According to vdW-DF2, tetragonal NaAgC2 in P4/mmm has a cell volume of 77.92 Å³ and a number of formula units Z of 1. At the PBE+D3(BJ) level, trigonal AuSbPBr in P3m1 shows a cell volume of 202.8 Å³, a number of formula units Z of 2 and a volume per atom of 25.34 Å³. According to DFT-r2SCAN, RbCaAs in P4/nmm has a cell volume (6 atoms) of 210.9 Å³ and a volume per atom of 35.16 Å³. At the MACE-MPA-0 (machine-learned potential) level, tetragonal CoNiCu in I4mm shows a cell volume (Z = 2) of 67.84 Å³. According to PET-OMat-S (machine-learned potential), B3AlN3As in Pmm2 has a cell volume (Z = 1) of 82.65 Å³. At the HSEsol level, rhombohedral V4WC4P in R-3m shows a cell volume (hexagonal axes, 30 atoms) of 292.7 Å³ and a volume per atom of 9.758 Å³. At the DFT-PBE level, cubic Sn3Si5 in P-43m shows a cell volume of 206.5 Å³, a number of formula units Z of 1 and a volume per atom of 25.81 Å³. At the DFT-PBEsol level, Nb5Pt3 in P-4m2 shows a cell volume (8 atoms) of 131.9 Å³ and a volume per atom of 16.49 Å³. According to DFT-r2SCAN, cubic double perovskite Ba2FeMoO6 has a cell volume (40 atoms) of 524.8 Å³. According to r2SCAN0, chalcopyrite BeSiP2 has a cell volume of 263.4 Å³ and a number of atoms in the cell of 16. According to DFT-r2SCAN, MnCo5BeSi in P4/mmm has a cell volume (Z = 1) of 83.84 Å³. At the PET-MAD-S 1.6 (machine-learned potential) level, Ga2AlAs3 in P63mc shows a cell volume (12 atoms) of 274.5 Å³. According to DFT-PBEsol, rhombohedral In5Ga2P5As2 in R3m has a cell volume (hexagonal axes) of 1034 Å³ and a number of formula units Z of 3. At the PET-MAD-S 1.6 (machine-learned potential) level, YPtZnAl2 in I4mm shows a cell volume of 183.9 Å³ and a number of atoms in the cell of 10. At the DFT-r2SCAN level, CsNaLi3Cl5 in Amm2 shows a cell volume of 482.0 Å³ and a number of formula units Z of 2. According to DFT-PBE, In2GaAlN4 in P3m1 has a cell volume of 108.8 Å³ and a number of formula units Z of 1. At the DFT-r2SCAN level, hexagonal Ce5Ge3C in P63/mcm shows a cell volume of 435.1 Å³ and a number of formula units Z of 2. At the HSE06+D3 level, Li6SrBi2Te in R3m shows a cell volume (hexagonal axes) of 610.5 Å³ and a number of formula units Z of 3. According to DFT-HSE06, orthorhombic Ba2SrCaS4 in Cmmm has a cell volume of 470.5 Å³ and a number of formula units Z of 2. At the SevenNet-0 (machine-learned potential) level, Ni8AgAu in P2/m shows a cell volume of 124.0 Å³, a number of formula units Z of 1 and a volume per atom of 12.40 Å³. According to r2SCAN+SOC, hexagonal HfRhGa in P-62m has a cell volume of 148.4 Å³, a number of atoms in the cell of 9 and a volume per atom of 16.49 Å³. According to DFT-r2SCAN, Nb7Ir in R-3m has a cell volume (hexagonal axes, 48 atoms) of 833.9 Å³. At the rigid-ion Morse (force field) level, cubic NiCr2O4 in Fd-3m shows a cell volume (56 atoms) of 587.9 Å³ and a volume per atom of 10.50 Å³. At the r2SCAN+U level, tetragonal Li7Mn2O2F7 in I4/mmm shows a cell volume (36 atoms) of 325.1 Å³. According to PET-OMAD-S+D3(BJ) (machine-learned potential), orthorhombic YInS3 in Cmc21 has a cell volume of 483.3 Å³ and a number of atoms in the cell of 20. At the DFT-HSE06 level, tetragonal VPtAl2 in P4/mmm shows a cell volume (4 atoms) of 56.30 Å³. At the DFT-r2SCAN level, triclinic Li5NdB16O28 in P1 shows a cell volume of 481.0 Å³ and a number of formula units Z of 1. At the DFT-r2SCAN level, orthorhombic CuGe2SeTe2 in Imm2 shows a cell volume of 308.8 Å³ and a number of atoms in the cell of 12. According to DFT-r2SCAN, cubic Au7Co in Fm-3m (remark: not the ground state) has a cell volume (Z = 4) of 544.5 Å³. At the LAK level, B11 ZrAg in P4/nmm shows a cell volume of 85.60 Å³ and a number of atoms in the cell of 4. According to r2SCAN+U, Na2NiPdF6 in R3 has a cell volume (hexagonal axes, 60 atoms) of 759.0 Å³. At the DFT-PBEsol level, cubic Ti4CoIr3Sb4 in P-43m shows a cell volume of 220.4 Å³, a number of atoms in the cell of 12 and a volume per atom of 18.37 Å³.